Ba2BrClO2Zn [I4mm] by DFT (r2SCAN) (remark: without LO-TO splitting) → top optical phonon 384 cm⁻¹
AgCl6Ru [R-3] by DFT (r2SCAN) → electron density of states mass 1.8 m_e, effective density of conduction states at 300 K 6.1e+19 per cm³, distance to the next conduction band of its spin 0.11 eV, hole mass 4.7 m_e, hole density of states mass 9.3 m_e, effective density of valence states at 300 K 7.2e+20 per cm³
Cl7Nb3Te [P-3m1] by r2SCAN+rVV10 → hole mass (in the ab plane) 3.9 m_e, hole mass (along c) 6.3 m_e
ordered Na0.5Li0.5GdSi2N4 [Pca21] by an estimate of Ce³⁺'s light (r2SCAN+U ΔSCF and a learned potential's force constants, scaled to measurement) → estimated energy of Ce³⁺'s 5d-4f emission 2.09 eV
InMg8Ni2 [C2/m] by DFT (r2SCAN) → absorption of a small sphere in water (400 to 700 nm) 12 μm²/μm³, absorption of a small sphere in water (700 to 1350 nm) 2.8 μm²/μm³
Ti5NbC6 [C2/m] by DFT (r2SCAN) → mean Bader basin volume (Ti) 7.8 Å³, mean Bader basin volume (Nb) 10.4 Å³, mean Bader basin volume (C) 12.4 Å³
ordered CsUHf0.5Ti0.5Te5 [P2/m] by DFT (PBEsol) → mean distance from Ti to its 8 nearest neighbours 2.869 Å, mean distance from Hf to its 8 nearest neighbours 2.905 Å
rhombohedral RbTmS2 (10-14) with a tetragonal AlInP2 (100) [zincblende (110)] overlayer by r2SCAN+rVV10 → work of separation 0.759 J/m², shortest distance across 2.31 Å, interface dipole 1.65 eV
BaF7Ta [P21/m], electron carriers by r2SCAN+SOC (remark: The electrons are so heavy that they may hop rather than move in bands, which the calculation assumes) → Seebeck coefficient at 300 K (doping 1e+18 per cm³) -780 μV/K, Seebeck coefficient at 300 K (doping 1e+19 per cm³) -581 μV/K, Seebeck coefficient at 300 K (doping 1e+20 per cm³) -383 μV/K, Seebeck coefficient at 300 K (doping 1e+21 per cm³) -183 μV/K
CuHf3O24V8 [P-1] by hybrid DFT (HSE06) → energy of formation -2.70 eV per atom
Ag2Hf [I4/mmm] by DFT (r2SCAN) → states at the Fermi level 0.30 per eV per atom
Zn2Ga6Al3 [R-3m] by DFT (r2SCAN) → energy of formation 0.10 eV per atom
NSe5Ti4 [C2/m] by DFT (r2SCAN) → absorption of a small sphere in water (400 to 700 nm) 17 μm²/μm³, absorption of a small sphere in water (700 to 1350 nm) 5.1 μm²/μm³
AgPrSn [P63mc] by r2SCAN+SOC (remark: The undoped crystal's own electrons and holes change the coefficient by 10 μV/K or more up to 10²⁰ per cm³ at 300 K, up to 10²⁰ at 600 K and up to 10²⁰ at 900 K, and the second set's often at heavier doping and lower temperature too. Those values, of which some even have their sign reversed, hang on the overlap, and on giving electrons and holes the same relaxation time. r2SCAN can close a real gap. In the DFT code and without spin-orbit coupling, HSE06 gives these bands no gap) → undoped Seebeck coefficient (a, 300 K) -17 μV/K, undoped Seebeck coefficient (a, 600 K) -24 μV/K, undoped Seebeck coefficient (a, 900 K) -25 μV/K, undoped Seebeck coefficient (c, 300 K) -40 μV/K, undoped Seebeck coefficient (c, 600 K) -62 μV/K, undoped Seebeck coefficient (c, 900 K) -62 μV/K
Mn2V3O8 [Pca21] by r2SCAN+U → density 4.50 g/cm³, energy above competing phases 38 meV/atom
a-Ta28.57O71.43 (at.%), Cl-on-O substitution (ClO), average over sites by hybrid DFT (HSE06) (remark: this method failed its lab check; a learned potential made the glass; the carrier often lies away from the defect) → transition level above valence band (0/-1) 4.31 eV, transition level below conduction band (0/-1) 0.58 eV, transition level above valence band (+1/-1) 4.43 eV, transition level below conduction band (+1/-1) 0.46 eV
Ba4Ga2Al3 [C2/m] by DFT (r2SCAN) → shear modulus 16.6 GPa, Young's modulus 40.2 GPa, Poisson ratio 0.21, density 4.36 g/cm³, hydrostatic bulk modulus 22.6 GPa, universal anisotropy index 0.49
O6OsRbTe [P312] by DFT (r2SCAN) → electron mass (in the ab plane) 1.2 m_e, electron mass (along c) 44 m_e
ferrous dititanate [P-1], neutral vacancy on the O sublattice (VO) (next to 1 Fe and 3 Ti), 32 atoms per supercell by DFT (PBEsol) (remark: doubtful: the moment doesn't fit the electron count, so bands are partly filled on this k-mesh) → net spin moment of the cell 0.641 μB, largest spin moment on one atom 3.313 μB
Se4Sn3Sr [Pm] by r2SCAN+rVV10 and r2SCAN → mean longitudinal polar phonon 19 meV
BaMg5Bi4 [P-3m1], Bi vacancy, site 2d at 1/3 2/3 0.4, in the growth that favours it most by r2SCAN+rVV10 with HSE06 band edges → formation energy with Fermi level at valence band top (charge +3) 1.65 eV, formation energy with Fermi level at valence band top (charge +2) 1.61 eV, formation energy with Fermi level at valence band top (charge +1) 1.36 eV, formation energy with Fermi level at valence band top (charge 0) 1.88 eV, formation energy with Fermi level at valence band top (charge -1) 2.56 eV, formation energy with Fermi level at valence band top (charge -2) 3.44 eV
LaNi2Sb2Sr [P-3m1] by DFT (r2SCAN) → states at the Fermi level per eV per atom of its element (Sr 4d) 0.11, states at the Fermi level per eV per atom of its element (La 5d) 0.23, states at the Fermi level per eV per atom of its element (La 4f) 0.046, states at the Fermi level per eV per atom of its element (Ni 3d) 0.45, states at the Fermi level per eV per atom of its element (Sb 5s) 0.009, states at the Fermi level per eV per atom of its element (Sb 5p) 0.25
Sr3AsN [Imma] by r2SCAN+rVV10 → density 4.50 g/cm³
Fm-3m BaS(100) on P42/mnm TiO2(100) by r2SCAN+rVV10 with HSE06 band edges → valence offset (film less substrate) 2.56 eV, conduction offset (film less substrate) 2.25 eV
H6Na2O6Pt [P-3], ultrathin sheet, 2L by HISS+SOC → surface ionization energy 6.47 eV
UO2Cl2·H2O [P21/m] by r2SCAN+rVV10 → energy above hull 6 meV/atom, cohesive energy 4.78 eV/atom, density 4.44 g/cm³, formation energy with spin-orbit coupling -2.055 eV/atom [experiment: formation enthalpy -381.8 kcal/mol for UO2Cl2(H2O) (298 K)]
IrPoSi [P21/c] by r2SCANh → volume 20.5 Å³ per atom
NiSY2 [Cmcm] by DFT (r2SCAN) → plasma frequency 3.02 eV, rms Fermi velocity 3.36 ×10⁵ m/s, resistivity times mean free path 19.9 ×10⁻¹⁶ Ω m², lowest plasma frequency 1.45 eV, highest plasma frequency 3.78 eV, resistivity times mean free path along best axis 13.2 ×10⁻¹⁶ Ω m²
GePdSe [Pca21] by PET-OMat-S (machine-learned potential) → volume 19.2 Å³ per atom
TlBaO2Br [Cmcm] by DFT (r2SCAN) → electron density of states mass 0.55 m_e, effective density of conduction states at 300 K 1e+19 per cm³, distance to the next conduction band 0.89 eV, hole mass 2.7 m_e, hole density of states mass 2.6 m_e, effective density of valence states at 300 K 1.1e+20 per cm³
Hf2S2Se4Zr [Cm] by DFT (r2SCAN) → density 6.121 g/cm³, mean distance to the nearest neighbour 2.584 Å, lattice constant a 19.38 Å, lattice constant b 3.775 Å, lattice constant c 6.145 Å, β of the conventional cell 91.62 °
YIrSn [Pnma] by DFT (r2SCAN) → mean phonon frequency (Y) 133 cm-1, mean phonon frequency (Ir) 100 cm-1, mean phonon frequency (Sn) 142 cm-1